Simulation summary

Within DFT-r2SCAN, Mg₂CoGe₂ (magnesium cobalt germanide) (C2/m) is found to have a Co-3d N(E_F) per eV per Co atom of 0.83, a Ge-4s N(E_F) per eV per Ge atom of 0.027 and a Ge-4p N(E_F) per eV per Ge atom of 0.31.
Ca2ScPt2 (C2/c) was studied in DFT-r2SCAN, where its Ca-3d N(E_F) per eV per Ca atom equals 0.36, its Sc-3d N(E_F) per eV per Sc atom equals 0.75 and its Pt-5d N(E_F) per eV per Pt atom equals 0.12.
Within DFT-r2SCAN, the Ca-Pd-Al compound Ca₂PdAl₃ (R3̄m) is found to have a Ca-3d N(E_F) per eV per Ca atom of 0.43, a Pd-4d N(E_F) per eV per Pd atom of 0.20 and an Al-3p N(E_F) per eV per Al atom of 0.44.
Ag₂SbTe₃ (Immm) was studied in r2SCAN+rVV10, where its Ag-4d N(E_F) per eV per Ag atom equals 0.19, its Sb-5s N(E_F) per eV per Sb atom equals 0.078, its Sb-5p N(E_F) per eV per Sb atom equals 0.28, its Te-5s N(E_F) per eV per Te atom equals 0.018 and its Te-5p N(E_F) per eV per Te atom equals 0.71.
Within DFT-r2SCAN, the Ba-Ag-Au compound BaAgAu₄ (F4̄3m) is found to have a Ba-5d N(E_F) per eV per Ba atom of 0.92, an Ag-4d N(E_F) per eV per Ag atom of 0.013 and an Au-5d N(E_F) per eV per Au atom of 0.12.
BaCaNi4Si2 (P-6m2) was studied in DFT-r2SCAN, where its Ba-5d N(E_F) per eV per Ba atom equals 0.63, its Ca-3d N(E_F) per eV per Ca atom equals 0.27, its Ni-3d N(E_F) per eV per Ni atom equals 0.62 and its Si-3p N(E_F) per eV per Si atom equals 0.48.
Within DFT-r2SCAN, the La-Y-Mg compound LaY₃Mg₆ (P2₁/m) is found to have a La-5d N(E_F) per eV per La atom of 1.47, a La-4f N(E_F) per eV per La atom of 0.13 and an Y-4d N(E_F) per eV per Y atom of 1.31.
La₂Rh₃ZnP₄ (lanthanum rhodium zinc phosphide) (P4̄m2) was studied in DFT-r2SCAN, where its La-5d N(E_F) per eV per La atom equals 0.28, its La-4f N(E_F) per eV per La atom equals 0.079, its Rh-4d N(E_F) per eV per Rh atom equals 0.38, its Zn-3d N(E_F) per eV per Zn atom equals 0.011 and its P-3p N(E_F) per eV per P atom equals 0.22.
Within DFT-r2SCAN, LaCoGe (lanthanum cobalt germanide) (Pnma) is found to have a La-5d N(E_F) per eV per La atom of 0.29, a La-4f N(E_F) per eV per La atom of 0.075, a Co-3d N(E_F) per eV per Co atom of 0.66, a Ge-4s N(E_F) per eV per Ge atom of 0.015 and a Ge-4p N(E_F) per eV per Ge atom of 0.25.
Within DFT-r2SCAN, HfMn4Sn (F-43m) is found to have a Hf-5d N(E_F) per eV per Hf atom of 0.62, a Mn-3d N(E_F) per eV per Mn atom of 0.65, a Sn-5s N(E_F) per eV per Sn atom of 0.050 and a Sn-5p N(E_F) per eV per Sn atom of 0.21.
Within DFT-r2SCAN, TbPtGe (terbium platinum germanide) (Pnma) is found to have a Tb-5d N(E_F) per eV per Tb atom of 0.48, a Pt-5d N(E_F) per eV per Pt atom of 0.24, a Ge-4s N(E_F) per eV per Ge atom of 0.027 and a Ge-4p N(E_F) per eV per Ge atom of 0.38.
La₇Ir₅In₆Ge₃ (lanthanum iridium indium germanide) (P6̄) was studied in DFT-r2SCAN, where its Ge-4p N(E_F) per eV per Ge atom equals 0.61.